Computed values

According to r2SCAN meta-GGA, Ag4HfBa (Pmma) has a unit cell volume of 1781 Å³ and a number of formula units Z of 12.
According to GGA-PBEsol, Ni3CuPtNb (R3m) has a unit cell volume (hexagonal axes, 18 atoms) of 218.7 Å³ and a volume per atom of 12.15 Å³.
According to r2SCAN meta-GGA, AgCdScY (P4mm) has a unit cell volume (Z = 1) of 91.40 Å³.
According to GGA-PBE, LaScO3 (lanthanum scandate) (P2/m) has a unit cell volume (10 atoms) of 144.9 Å³.
At the MACE-MPA-0 (machine-learned potential) level, SnTa2O6 (C2/m) shows a unit cell volume of 269.2 Å³, a number of atoms in the cell of 18 and a volume per atom of 14.95 Å³.
At the r2SCAN meta-GGA level, Ti3CO (R3m) shows a unit cell volume (hexagonal axes, Z = 3) of 172.2 Å³.
At the r2SCAN+rVV10 level, UTl2GeSe4 (P2/m) shows a unit cell volume (8 atoms) of 225.0 Å³ and a volume per atom of 28.13 Å³.
At the r2SCAN meta-GGA level, double perovskite Sr2AlTaO6 (Fm-3m) shows a unit cell volume (Z = 4) of 473.5 Å³.
According to r2SCAN meta-GGA, BeCu2SiTe4 (I-4) has a unit cell volume of 400.6 Å³ and a number of formula units Z of 2.
According to PET-MAD-S 1.6 (machine-learned potential), wurtzite silver(I) bromide has a unit cell volume of 121.7 Å³, a number of formula units Z of 2 and a volume per atom of 30.43 Å³.
According to r2SCAN meta-GGA, Ti6NbWFe4 (I4/mmm) has a unit cell volume (24 atoms) of 337.6 Å³.
According to r2SCAN+rVV10, La4RhPtBr2 (P2/m) has a unit cell volume of 238.8 Å³, a number of atoms in the cell of 8 and a volume per atom of 29.85 Å³.
At the GGA-PBEsol level, Ni2HfSb (Fm-3m) shows a unit cell volume (16 atoms) of 240.2 Å³.
At the MEAM (force field) level, AgZr5 (P4/mmm) shows a unit cell volume of 133.6 Å³ and a number of atoms in the cell of 6.
At the GGA-PBEsol level, ZrHf2Ba2O8 (C2/m) shows a unit cell volume (Z = 2) of 418.9 Å³.
According to GGA-PBEsol, SnTeO5 (C2/c) has a unit cell volume of 436.9 Å³, a number of atoms in the cell of 28 and a volume per atom of 15.60 Å³.